1. amorphous Hf43Si26Al25Zr6 oxide: r²SCAN with HSE06's shift (remark: a learned potential made the glass) calculated Tauc gap 5.788 eV, refractive index at 633 nm 1.859
2. amorphous In2O3-Al2O3-WO3 (molar ratio 60:30.5:9.5): r²SCAN with HSE06's shift (remark: a learned potential made the glass) calculated Tauc gap 3.15 eV, refractive index at 633 nm 1.994
3. amorphous Se45As36Ga19: r²SCAN with HSE06's shift (remark: a learned potential made the glass; this method failed a lab check: Tauc gap, between like materials) calculated Tauc gap 1.312 eV
4. amorphous In2O3-WO3-Al2O3-SiO2 (molar ratio 43.4:26.4:11.6:18.6): r²SCAN with HSE06's shift (remark: a learned potential made the glass) calculated Tauc gap 3.759 eV, refractive index at 633 nm 1.909
5. amorphous S35Se35Ge30: r²SCAN with HSE06's shift (remark: a learned potential made the glass; this method failed a lab check: Tauc gap, between like materials) calculated Tauc gap 1.898 eV
6. amorphous La2O3-doped HfO2 (3.1 mol% La2O3): r²SCAN with HSE06's shift (remark: a learned potential made the glass) calculated Tauc gap 5.408 eV, refractive index at 633 nm 2.081
7. amorphous Se33As23Ga23Ge21: r²SCAN with HSE06's shift (remark: a learned potential made the glass; this method failed a lab check: Tauc gap, between like materials) calculated Tauc gap 0.994 eV
8. amorphous Se35Sb28Si27Te10: r²SCAN with HSE06's shift (remark: a learned potential made the glass; this method failed a lab check: Tauc gap, between like materials) calculated Tauc gap 0.801 eV
9. amorphous Se50As27Si23: r²SCAN with HSE06's shift (remark: a learned potential made the glass; this method failed a lab check: Tauc gap, between like materials) calculated Tauc gap 1.972 eV
10. amorphous Ta2O5-SiO2-GeO2 (molar ratio 58.7:28.6:12.7): r²SCAN with HSE06's shift (remark: a learned potential made the glass) calculated Tauc gap 4.815 eV, refractive index at 633 nm 1.948
11. amorphous HfO2-Al2O3-La2O3-SiO2 (molar ratio 60.3:19.9:8.3:11.5): r²SCAN with HSE06's shift (remark: a learned potential made the glass) calculated Tauc gap 5.698 eV, refractive index at 633 nm 1.930
12. amorphous Si72Al23Ge5 oxide: r²SCAN with HSE06's shift (remark: a learned potential made the glass) calculated Tauc gap 6.088 eV, refractive index at 633 nm 1.506
13. amorphous Te73Ge19Se8: r²SCAN with HSE06's shift (remark: a learned potential made the glass; this method failed a lab check: Tauc gap, between like materials) calculated Tauc gap 0.696 eV
14. amorphous ZrO2-SiO2-HfO2 (35 mol% SiO2 and 11 mol% HfO2, balance ZrO2): r²SCAN with HSE06's shift (remark: a learned potential made the glass) calculated Tauc gap 5.39 eV, refractive index at 633 nm 1.957
15. amorphous Al46Hf24Si17Zr13 oxide: r²SCAN with HSE06's shift (remark: a learned potential made the glass) calculated Tauc gap 5.733 eV, refractive index at 633 nm 1.831
16. amorphous Al2O3/P2O5-doped SiO2 (5.5 mol% Al2O3 and 4.4 mol% P2O5): r²SCAN with HSE06's shift (remark: a learned potential made the glass) calculated Tauc gap 7.382 eV, refractive index at 633 nm 1.481